r2SCAN+rVV10 gives tin-119 Mössbauer spectra of SnSeS [C2/m] a Sn Mössbauer shift δ (w.r.t. CaSnO3 or SnO2) of 1.21 mm/s, a Sn quadrupole splitting of -0.06 mm/s, an electric field gradient (EFG) Vzz at tin nuclei of 0.70 ×10²¹ V/m² and an EFG asymmetry (Sn) of 0.75.
r2SCAN+rVV10 gives tin-119 Mössbauer spectra of BiIn4SnSe8 [R3m] a Sn Mössbauer shift δ (w.r.t. CaSnO3 or SnO2) of 3.69 mm/s, a Sn quadrupole splitting of 0.12 mm/s, an electric field gradient (EFG) Vzz at tin nuclei of -1.47 ×10²¹ V/m² and an EFG asymmetry (Sn) of 0.00.
r2SCAN predicts that the 119Sn Mössbauer spectrum of Sr2Pd3SnAs4 [P-4m2] has a Sn Mössbauer shift δ (w.r.t. CaSnO3 or SnO2) of 2.42 mm/s, a Sn quadrupole splitting of 0.98 mm/s, an electric field gradient (EFG) Vzz at tin nuclei of -11.8 ×10²¹ V/m² and an EFG asymmetry (Sn) of 0.00.
r2SCAN+rVV10 predicts that tin-119 Mössbauer spectra of PuSnBr5 [P21/m] has a Sn Mössbauer shift δ (w.r.t. CaSnO3 or SnO2) of 4.15 mm/s, a Sn quadrupole splitting of 0.38 mm/s, an electric field gradient (EFG) Vzz at tin nuclei of -4.05 ×10²¹ V/m² and an EFG asymmetry (Sn) of 0.89.
r2SCAN predicts that the 119Sn Mössbauer spectrum of ScPdPtSn [F-43m] has a Sn Mössbauer shift δ (w.r.t. CaSnO3 or SnO2) of 1.41 mm/s and a Sn quadrupole splitting of 0.00 mm/s.
r2SCAN+rVV10 gives tin-119 Mössbauer spectra of Rb4U3SnS12 [Im-3m] a Sn Mössbauer shift δ (w.r.t. CaSnO3 or SnO2) of 3.06 mm/s and a Sn quadrupole splitting of 0.00 mm/s.
r2SCAN gives the 119Sn Mössbauer spectrum of Cu6AuSn [P-6m2] a Sn Mössbauer shift δ (w.r.t. CaSnO3 or SnO2) of 1.62 mm/s and a Sn quadrupole splitting of 0.01 mm/s.
r2SCAN predicts that the 119Sn Mössbauer spectrum of BiNi2SnO6 [R3] has a Sn Mössbauer shift δ (w.r.t. CaSnO3 or SnO2) of 0.34 mm/s, a Sn quadrupole splitting of -0.32 mm/s, an electric field gradient (EFG) Vzz at tin nuclei of 3.92 ×10²¹ V/m² and an EFG asymmetry (Sn) of 0.00.
r2SCAN predicts that the 119Sn Mössbauer spectrum of Ca2SnGe [Amm2] has a Sn Mössbauer shift δ (w.r.t. CaSnO3 or SnO2) of 1.92 mm/s, a Sn quadrupole splitting of 1.65 mm/s, an electric field gradient (EFG) Vzz at tin nuclei of -19.0 ×10²¹ V/m² and an EFG asymmetry (Sn) of 0.56.
r2SCAN gives tin-119 Mössbauer spectra of K2HgSn [Cmcm] a Sn Mössbauer shift δ (w.r.t. CaSnO3 or SnO2) of 2.10 mm/s, a Sn quadrupole splitting of 0.75 mm/s, an electric field gradient (EFG) Vzz at tin nuclei of -9.00 ×10²¹ V/m² and an EFG asymmetry (Sn) of 0.08.
r2SCAN gives tin-119 Mössbauer spectra of Ti4GaSn [C2/m] a Sn Mössbauer shift δ (w.r.t. CaSnO3 or SnO2) of 1.65 mm/s, a Sn quadrupole splitting of -0.82 mm/s, an electric field gradient (EFG) Vzz at tin nuclei of 9.86 ×10²¹ V/m² and an EFG asymmetry (Sn) of 0.12.
r2SCAN predicts that tin-119 Mössbauer spectra of TiRh4Zn2Sn [P4/mmm] has a Sn Mössbauer shift δ (w.r.t. CaSnO3 or SnO2) of 1.26 mm/s, a Sn quadrupole splitting of 0.07 mm/s, an electric field gradient (EFG) Vzz at tin nuclei of -0.85 ×10²¹ V/m² and an EFG asymmetry (Sn) of 0.00.
r2SCAN gives the 119Sn Mössbauer spectrum of FrPbSn [P4/nmm] a Sn Mössbauer shift δ (w.r.t. CaSnO3 or SnO2) of 2.38 mm/s, a Sn quadrupole splitting of 0.86 mm/s, an electric field gradient (EFG) Vzz at tin nuclei of -10.4 ×10²¹ V/m² and an EFG asymmetry (Sn) of 0.00.
r2SCAN+rVV10 predicts that tin-119 Mössbauer spectra of YAuSnSe3 [Pnma] has a Sn Mössbauer shift δ (w.r.t. CaSnO3 or SnO2) of 3.25 mm/s, a Sn quadrupole splitting of -0.82 mm/s, an electric field gradient (EFG) Vzz at tin nuclei of 8.76 ×10²¹ V/m² and an EFG asymmetry (Sn) of 0.89.
r2SCAN predicts that tin-119 Mössbauer spectra of LaSnGe [Cmcm] has a Sn Mössbauer shift δ (w.r.t. CaSnO3 or SnO2) of 2.20 mm/s, a Sn quadrupole splitting of 1.96 mm/s, an electric field gradient (EFG) Vzz at tin nuclei of -23.3 ×10²¹ V/m² and an EFG asymmetry (Sn) of 0.32.
r2SCAN+rVV10 predicts that tin-119 Mössbauer spectra of CsSnSe3 [P-1] has a Sn Mössbauer shift δ (w.r.t. CaSnO3 or SnO2) of 1.47 mm/s, a Sn quadrupole splitting of 0.53 mm/s, an electric field gradient (EFG) Vzz at tin nuclei of -6.05 ×10²¹ V/m² and an EFG asymmetry (Sn) of 0.62.
r2SCAN gives tin-119 Mössbauer spectra of La2Al2Sn [Cmcm] a Sn Mössbauer shift δ (w.r.t. CaSnO3 or SnO2) of 1.81 mm/s, a Sn quadrupole splitting of 0.56 mm/s, an electric field gradient (EFG) Vzz at tin nuclei of -6.65 ×10²¹ V/m² and an EFG asymmetry (Sn) of 0.22.